| Formula | Space group | System | Functional | Result | lab value |
|---|---|---|---|---|---|
| BaYbAgS3 | C2/m | - | r²SCAN | calculated E_g^SOC 0.00 eV | - |
| SrAu4Ga4 | P42/nmc | - | r²SCAN | calculated E_g^SOC 0.00 eV | - |
| In2O2.938Se0.062 | Ia-3 | random alloy | HSE | calculated E_g^SOC 1.85 eV | - |
| Sc4Cu2AuZn | R-3m | - | r²SCAN | calculated E_g^SOC 0.00 eV | - |
| AuSi | C2/m | - | HSE | calculated E_g^SOC 0.00 eV | - |
| Mg2AuAs | Amm2 | - | HSE | calculated E_g^SOC 0.00 eV | - |
| K2CuTe2 | C2/m | - | HSE | calculated E_g^SOC 0.00 eV | - |
| Ba3Np2VO9 | P-3m1 | - | r²SCAN | calculated E_g^SOC 0.00 eV | - |
| WPd12Zn3 | P4/mmm | - | r²SCAN | calculated E_g^SOC 0.00 eV | - |
| NiRhBi6 | C2/m | - | r2SCAN+rVV10 | calculated E_g^SOC 0.00 eV | - |
| BaAuIn2Si | I4mm | - | r²SCAN | calculated E_g^SOC 0.00 eV | - |
| Ag8HgCd3Zn12Ga8S32 | P1 | - | r2SCANh | calculated E_g^SOC 2.56 eV; mass per unit volume 4.60 g cm⁻³; energy above the lowest-energy combination of other phases 9 meV atom⁻¹ | - |
| Ni5IrCu2 | Immm | - | r²SCAN | calculated E_g^SOC 0.00 eV | - |
| La3Ni2Pt13 | P6/mmm | - | r²SCAN | calculated E_g^SOC 0.00 eV | - |
| LaAuGa3 | Cmcm | - | r²SCAN | calculated E_g^SOC 0.00 eV | - |
| YAgAu | P4/nmm | - | r²SCAN | calculated E_g^SOC 0.00 eV | - |
| Ca2AuGa | Amm2 | - | r²SCAN | calculated E_g^SOC 0.00 eV | - |
| silver bismuthate | Cmmm | - | r²SCAN | calculated E_g^SOC 0.00 eV | AgBiO3 (R-3): optical gap 0.8 eV (diffuse reflectance) |
| HfNi5Pt6 | Cmmm | - | r²SCAN | calculated E_g^SOC 0.00 eV | - |
| La2Bi2TeSe | P4mm | - | HSE | calculated E_g^SOC 0.00 eV | - |
| Ge6Si6PS26 | P1 | - | r2SCANh | calculated E_g^SOC 1.52 eV; mass per unit volume 2.69 g cm⁻³; energy above the lowest-energy combination of other phases 42 meV atom⁻¹ | - |
| Y5Zn2Bi | I4/mcm | - | r²SCAN | calculated E_g^SOC 0.00 eV | - |
| CuxAg1−xInTe2 (x = 0.9) | I-42d | random substitutional alloy | HSE | calculated E_g^SOC 0.83 eV; calculated band gap bowing parameter 0.13 eV | - |
| Ba2TeSe3 | Immm | - | r2SCAN+rVV10 | calculated E_g^SOC 0.00 eV | - |
| Mg5ZnCl12 | C2/m | - | HSE | calculated E_g^SOC 6.50 eV | - |
| Yb2Pd2In | P4/mbm | - | r²SCAN | calculated E_g^SOC 0.00 eV | - |
| SrOsO4 | Pbcm | - | r²SCAN | calculated E_g^SOC 0.00 eV | - |
| SrAgSn | Pnma | - | r²SCAN | calculated E_g^SOC 0.00 eV | - |
| Ti2Ta2VB6 | Cmmm | - | r²SCAN | calculated E_g^SOC 0.00 eV | - |
| Ni7GeSb2P2 | I4/mmm | - | HSE | calculated E_g^SOC 0.00 eV | - |
| La3BiPO | P21/m | - | r2SCAN+rVV10 | calculated E_g^SOC 0.00 eV | - |
| Am4Pd3Au | Pmm2 | - | r²SCAN | calculated E_g^SOC 0.00 eV | - |